Computed values

trigonal BaCa₂Bi₂ in P-3m1 by r2SCAN (remark: doubtful: the cell and its end members may not have kept one structure) -> Ba₃Bi₂–Ca₃Bi₂ mixing energy (P-3m1 endmembers as reference) -68.34 meV per atom